We ran r²SCAN+rVV10 on ScNbOSe₃ (#2) (remark: the magnetic order is undecided) and found that its magnetic moment per formula unit is 0.92 μB.
We ran SCAN+rVV10 on ilmenite-type NiTiO₃ (remark: not the ground state) and found that its magnetic moment is 2.0 μB per formula unit.
We ran r²SCAN on MnFeSi (Pnma) and found that its magnetic moment is 5.0 μB per formula unit.
We ran r²SCAN on Cs₆W₂MoO₁₂ (#12) and found that its magnetic moment is 0.00 μB/formula unit.
When FeVO(AsO₄) (#15) is calculated with r²SCAN+U, the total magnetic moment is 2.0 μB/formula unit.
We ran GGA-PBE on CoNiSi (#216) (remark: another spin order may be lower) and found that its total magnetic moment per formula unit is 1.56 μB.
When RbCuScN₂ (#115) is calculated with HSE (remark: another spin order may be lower), the magnetic moment is 1.00 μB/formula unit.
When Re₇NiSi₈ (#146) is calculated with r²SCAN, the net magnetic moment is 0.00 μB per formula unit.
We ran r²SCAN on Fe₂OsAl (#131) and found that its total spin moment per formula unit is 5.90 μB.
When Ba₂SrTeO₆ (#148) is calculated with r²SCANh, the magnetic moment per formula unit is 0.00 μB.
We ran GGA-PBEsol on FeInO₄ (#109) and found that its total magnetization per formula unit is 0.00 μB.
We ran r²SCAN on Mg₂₁Ti₆O₂₆ (#225) and found that its net magnetic moment is 0.00 μB/formula unit.
When Ag₃CeBi₂ (#164) is calculated with LDA (remark: another spin order may be lower), the magnetic moment per formula unit is 0.93 μB.
We ran GGA-PBEsol on Mo2FeGaN (P4/mmm) and found that its total magnetic moment per formula unit is 1.39 μB.
We ran r²SCAN on CoIr4Al5 (P4/mmm) and found that its total magnetic moment per formula unit is 0.00 μB.
When Y₂MgNi₂ (#127) is calculated with r²SCAN, the net magnetic moment is 0.00 μB/formula unit.
We ran r²SCAN on Mg5InSb4 (P2/m) and found that its net magnetic moment is 0.00 μB per formula unit.
We ran GGA-PBEsol on Ba₂IrZnO₆ (#225) (remark: other calculations of this phase find no net moment) and found that its net moment per formula unit is 2.68 μB.
We ran r²SCAN+rVV10 on MgCr2Se4 (Fd-3m) and found that its total spin moment per formula unit is 6.00 μB.
When C₂₈H₄₆Ni (#2) is calculated with r²SCAN+rVV10, the net magnetic moment is 2.00 μB per formula unit.
When InSiS₃ (#148) is calculated with HSE, the magnetic moment is 0.00 μB/formula unit.
When Zr₃NbC₄ (#166) is calculated with GGA-PBEsol, the total magnetic moment is 0.00 μB/formula unit.
We ran HSE06+D3 on CsAgTe (#62) and found that its net magnetic moment is 0.00 μB/formula unit.
We ran GGA-PBE on MoNiSi (F-43m) (remark: another spin order may be lower) and found that its net magnetic moment is 1.55 μB per formula unit.
We ran WC on PtNiO₂ (#166) (remark: not the ground state) and found that its magnetic moment is 1.05 μB per formula unit.
We ran r²SCAN+rVV10 on Cs3CeY2Te6 (C2/m) and found that its total spin moment per formula unit is 1.00 μB.
We ran AM05 on VPtSi (#216) (remark: another spin order may be lower) and found that its total magnetization per formula unit is 1.00 μB.
When GdCuSi (P63/mmc) is calculated with r²SCAN, the net magnetic moment is 7.10 μB per formula unit.
We ran r²SCAN on AgGe₂SbTe₄ (#160) and found that its magnetic moment per formula unit is 0.00 μB.
We ran MGGAC on Ba₂SmCu₃O₆ (#123) (remark: other calculations of this phase find no net moment) and found that its magnetic moment per formula unit is 4.33 μB.
We ran AM05 on CoCu3 (Pm-3m) (remark: another spin order may be lower) and found that its net moment is 1.32 μB/formula unit.
We ran r²SCAN+D4 on HoSeBr (#59) (remark: 4f moments left out) and found that its net moment is 0.00 μB/formula unit.